First-principles data

## PdNi2Co2In (P3m1, no. 156)
SevenNet-l3i5 (machine-learned potential) results
conventional cell volume: 80.29 Å³
number of formula units Z: 1
volume per atom: 13.38 Å³

## NdPdSi (P63/mmc, no. 194)
PBE results
conventional cell volume: 130.1 Å³
number of atoms in the cell: 6

## Sr2Pd5Cu2Bi (P4/mbm, no. 127)
r2SCAN results
conventional cell volume: 376.2 Å³
number of formula units Z: 2

## CrFeAs (P4/nmm, no. 129)
SevenNet-0 (machine-learned potential) results
remark: doubtful: it relaxed to a cell whose proportions differ from the given one's by over 8%
conventional cell volume: 79.95 Å³
number of atoms in the cell: 6

## ThTe3 (Cmcm)
rev-vdW-DF2 results
conventional cell volume (Z = 4): 512.3 Å³

## GaAlAs2 (P3m1, no. 156)
GFN1-xTB (tight binding) results
conventional cell volume: 91.24 Å³
number of formula units Z: 1

## NiAl (R-3m, no. 166)
PBE results
conventional cell volume (hexagonal axes): 75.63 Å³
number of atoms in the cell: 6

## Ti7Sn (I4/mmm)
PBEsol results
conventional cell volume (16 atoms): 273.8 Å³
volume per atom: 17.11 Å³

## Ta5VRhNi (Pmm2)
PET-OMat-S (machine-learned potential) results
conventional cell volume (8 atoms): 130.1 Å³

## W2SeS3 (P-6m2)
HSE06+D3 results
conventional cell volume: 207.2 Å³
number of formula units Z: 2
volume per atom: 17.27 Å³

## V2Mo5 (C2/m, no. 12)
r2SCAN results
conventional cell volume: 208.5 Å³
number of atoms in the cell: 14
volume per atom: 14.89 Å³

## Ta3MoAu2 (Amm2, no. 38)
r2SCAN results
conventional cell volume (Z = 2): 206.3 Å³
volume per atom: 17.19 Å³

## CuCrF4 (Cmmm)
SevenNet-l3i5 (machine-learned potential) results
conventional cell volume: 158.2 Å³
number of formula units Z: 2

## LaRhPdAu (Pmmm)
TPSS results
conventional cell volume: 74.81 Å³
number of formula units Z: 1

## Y5RhGa2 (Pbam)
r2SCAN results
conventional cell volume (16 atoms): 404.0 Å³

## Hg2(H2S)(SH) (P1)
r2SCAN+rVV10 results
conventional cell volume (7 atoms): 138.1 Å³